Simulation summary

r2SCAN predicts that ScMgZnAl in #216 has a mean atoms-in-molecules (AIM) charge on Sc of 1.31 e, a mean atoms-in-molecules (AIM) charge on Mg of 1.55 e, a mean atoms-in-molecules (AIM) charge on Zn of -1.28 e and a mean atoms-in-molecules (AIM) charge on Al of -1.58 e. r2SCAN predicts that La₂₃Mg₄Rh₇ in #186 has a N_5d(EF) of La in states/(eV·La atom) of 1.11, a N_4f(EF) of La in states/(eV·La atom) of 0.096 and a N_4d(EF) of Rh in states/(eV·Rh atom) of 0.23. r²SCAN+rVV10 with HSE06 band edges predicts that a substitutional Mg impurity at the Cu site (Mg_{Cu}) in AgCuGa₂Te₂Se₂ in #5 (in the growth that favours it most) has a defect formation energy of the +1 charge state for EF at the valence band edge of -0.07 eV, a defect formation energy of the 0 charge state for EF at the valence band edge of 1.11 eV and a defect formation energy of the -1 charge state for EF at the valence band edge of 3.02 eV. evGW0@r²SCAN predicts that Pb₃ZnSSe₃ in #38 (at 0.5 GPa) has a calculated E_gap of 0.92 eV.